- monoclinic K$_{2}$NaPmBr$_{6}$ (P2$_{1}$/c, no. 14): r²SCAN+rVV10 splitting of the top two valence bands 0.00 eV
- monoclinic K$_{3}$ScTe$_{3}$ (C2/m, no. 12): r²SCAN+rVV10 splitting of the top two valence bands 0.04 eV
- demartinite (potassium hexafluorosilicate): r2SCAN splitting of the top two valence bands 0.00 eV
- trigonal Cs$_{3}$BiPa$_{2}$O$_{9}$ (P$\bar{3}$m1, no. 164): r2SCAN splitting of the top two valence bands 0.00 eV
- monoclinic Rb$_{3}$LiCe$_{2}$S$_{6}$ (C2/m, no. 12): r²SCAN+rVV10 splitting of the top two valence bands 0.00 eV
- α-ZnP2 (P43212): r2SCAN splitting of the top two valence bands 0.00 eV
- triclinic C$_{12}$H$_{23}$Al$_{2}$NO (P$\bar{1}$, no. 2): r²SCAN+rVV10 splitting of the top two valence bands 0.02 eV
- orthorhombic RbTaTeO$_{6}$ (Imma, no. 74): r2SCAN splitting of the top two valence bands 0.00 eV
- orthorhombic LiCuCO$_{3}$ (Ibca, no. 73): r2SCAN splitting of the top two valence bands 0.00 eV
- orthorhombic HgZnTe$_{2}$ (Pmn2$_{1}$, no. 31): r²SCAN+rVV10 splitting of the top two valence bands 0.01 eV
- monoclinic BiGa$_{2}$AlS$_{6}$ (C2/c, no. 15): r2SCAN splitting of the top two valence bands 0.00 eV
- D-type erbium(III) sulfide: r2SCAN splitting of the top two valence bands 0.12 eV
- monoclinic RbTlMoO$_{4}$ (P2$_{1}$/m, no. 11): r2SCAN splitting of the top two valence bands 0.93 eV
- hexagonal Na$_{3}$Sr$_{3}$Bi$_{2}$P (P$\bar{6}$2m, no. 189): r²SCAN+rVV10 splitting of the top two valence bands 0.27 eV
- monoclinic NaVOF$_{4}$ (P2$_{1}$/c, no. 14): r2SCAN splitting of the top two valence bands 0.00 eV
- monoclinic Pm$_{5}$SmN$_{6}$ (C2/m, no. 12): r2SCAN splitting of the top two valence bands 0.00 eV